At the DFT-r2SCAN level, MgCoRhGe (magnesium cobalt rhodium germanide) in F4̄3m, no. 216 shows a total magnetic moment per atom of 0.00 μ_B/atom. At the r2SCAN+rVV10 level, NaCuTeSe₃ in P2₁/m, no. 11 shows a principal component of the electric field gradient at the sodium site of -0.41 ×10²¹ V/m², a quadrupole asymmetry parameter for sodium of 0.29, an absolute value of eQV_zz/h at the sodium nucleus of 1.04 MHz, a highest Na NQR frequency of 0.526 MHz, a principal component of the electric field gradient at the copper site of -2.25 ×10²¹ V/m² and a quadrupole asymmetry parameter for copper of 0.67. According to DFT-r2SCAN, the Ca-Pd-Al compound CaPd₂Al₁₀ in Cmcm, no. 63 has a plasma frequency of 3.80 eV, a square root of the mean-square Fermi velocity of 5.25 ×10⁵ m/s, a product of resistivity and mean free path of 19.5 ×10⁻¹⁶ Ω m², a minimum plasma frequency of 2.70 eV, a maximum plasma frequency of 4.48 eV and an electrical resistivity times electron mean free path (ρ·λ) for transport along the best axis of 14.7 ×10⁻¹⁶ Ω m². According to r2SCAN+rVV10, a-AgGeTe (atomic ratio Ag:Ge:Te = 19:20:61) (remark: a learned potential made the glass; this method failed its lab check; its conductivities tend to be low) has a thermal conductivity (Allen-Feldman, 600 K) of 0.163 W/(m·K). According to DFT-r2SCAN, ZnPtO₃ (zinc platinum oxide) in R3̄, no. 148 has a minimum zinc–oxygen bond distance d_min of 1.98 Å and a minimum platinum–oxygen bond distance d_min of 2.01 Å. According to DFT-r2SCAN, the (103) surface of La3Ta2N5Se2 in I4/mmm (ending in half a plane of La over Se) has a tensile surface stress τ averaged over in-plane directions of 2.2 N/m. At the r2SCAN+rVV10 level, monoclinic NbSb₂ (201̄)/rhombohedral InGaZnO₄ (112̄0) (remark: this method failed a lab check: work of separation) shows an ideal work of separation of 0.58 J/m^2. At the DFT-r2SCAN level, the (100) facet of cubic Laves phase PrPt₂ shows a surface energy σ of 1.42 J/m^2. At the r2SCAN+rVV10 level, BiCrSe₂ (bismuth chromium selenide) in R3̄m, no. 166 shows a shear modulus μ of 20.2 GPa, a Young's modulus (Y) of 55.2 GPa, a Poisson ratio (ν) of 0.36, a density of 7.14 g/cc, an incompressibility K of 65.3 GPa and a universal anisotropy of 7.1. According to r2SCAN+rVV10 with HSE06 band edges, a Se vacancy in Bi₂Se₂S in R3m, no. 160 (site 3a at 0 0 0.39, in the growth that favours it most) (remark: further charges may be stable) has a formation energy (EF = Eg/2) of 0.56 eV. According to DFT-r2SCAN, SrBiO₂(NO₃) in Cm, no. 8 has a shear modulus μ of 22.9 GPa, a Young's modulus (Y) of 59.3 GPa, a Poisson ratio (ν) of 0.29, a density of 5.41 g/cc, an incompressibility K of 46.8 GPa and a universal anisotropy of 0.70. At the r2SCAN+rVV10 level, Cs₃Lu₂Cl₉ (cesium lutetium chloride) in R3̄c, no. 167 shows an elastic stiffness constant C11 of 34.2 GPa, an elastic stiffness constant C12 of 12.4 GPa, an elastic stiffness constant C13 of 9.5 GPa, an elastic stiffness constant C33 of 32.6 GPa, an elastic stiffness constant C44 of 7.8 GPa and an elastic stiffness constant C14 of 0.2 GPa. At the DFT-r2SCAN level, MgGa6Al in P4/mmm shows a shear modulus μ of 9.1 GPa, a Young's modulus (Y) of 26.0 GPa, a Poisson ratio (ν) of 0.43, a density of 5.57 g/cc, an incompressibility K of 60.9 GPa and a universal anisotropy of 3.2. At the r2SCAN+rVV10 level, Cu2MnSiTe4 in I-42m shows a minimum copper–tellurium bond distance d_min of 2.55 Å, a minimum silicon–tellurium bond distance d_min of 2.55 Å and a minimum manganese–tellurium bond distance d_min of 2.73 Å. At the DFT-r2SCAN level, Sc₃ZnN (scandium zinc nitride) in R3̄c, no. 167 shows a ΔEf of -1.11 eV/atom. At the DFT-r2SCAN level, Sr₃RuO₅ (strontium ruthenium oxide) in P4/mbm, no. 127 shows a density of 5.60 g/cc, an energy above the lowest-energy combination of other phases of 13 meV per atom, an atomization energy per atom of 5.36 eV/atom and a DOS at the Fermi level of 0.13 per eV per atom.